Computed values

With r2SCAN, we obtain for RbK2P [Fm-3m] (temperature: 600, doping: 21) a maximum n-type power factor along the best axis at 600 K (τ = 10 fs) of 5.0 μW/(cm K²), a hole transport effective mass at 600 K and a carrier density of 10²¹ cm⁻³ of 2.49 m₀, a hole complexity factor at 600 K and p = 10²¹ cm⁻³ of 4.8 and a (S²σ)_max for hole doping along the highest-PF axis (CRTA, τ = 10 fs, T = 600 K) of 68.6 μW/(cm K²).